Calculations on AgInP2Se6 (P-31c) with r2SCAN+rVV10 yield an Ag phonon band center of 52 cm-1, an In phonon band center of 106 cm-1, a P phonon band center of 369 cm-1 and a Se phonon band center of 137 cm-1.

Calculations on Mg2V3O8 (C2/m) with r2SCAN+U yield a Mg phonon band center of 273 cm-1, a V phonon band center of 309 cm-1 and an O phonon band center of 459 cm-1.